DFT results

tetragonal Ag3Cu [P4/mmm] by hybrid DFT (HSE06) (remark: doubtful: it includes the strain energy of another functional's geometry) -> E_f 0.1 eV per atom
cubic Ca3Tl [Fm-3m] by DFT (r2SCAN) -> E_f -0.2 eV per atom
tetragonal BaYCo4P4 [P4/mmm] by DFT (r2SCAN) -> E_f -0.9 eV per atom
TiSnSe3 [Pnma] by r2SCAN+rVV10 -> E_f -1.0 eV per atom
tetragonal Ba2CaRuSe6 [I4/m] by hybrid DFT (HSE06) (remark: doubtful: it includes the strain energy of another functional's geometry) -> E_f -1.3 eV per atom
monoclinic Li2In2STe3 [C2] by r2SCAN+D3(BJ)-ATM -> E_f -0.9 eV per atom
monoclinic Cu8Ti3 [C2/m] by DFT-LDA (remark: doubtful: it includes the strain energy of another functional's geometry) -> E_f 0.0 eV per atom
monoclinic Rb3K2AgBr6 [C2/m] by r2SCAN+rVV10 -> E_f -1.7 eV per atom